| Compound | Space group | Functional | Result |
|---|---|---|---|
| Cd4S2SeTe | P-4m2 | DFT (r2SCAN) | cell volume V (8 atoms) 228.6 Å³ |
| Sc8TeSe3 | #107 | DFT (PBEsol) | cell volume V 534.0 Å³; number of formula units Z 2 |
| SnZnCu2Se3Te | #8 | hybrid DFT (HSE06) | cell volume V (Z = 2) 396.2 Å³; volume per atom 24.76 Å³ |
| Nb2TaRb3O9 | #8 | SevenNet-0 (machine-learned potential) | cell volume V (30 atoms) 424.2 Å³ |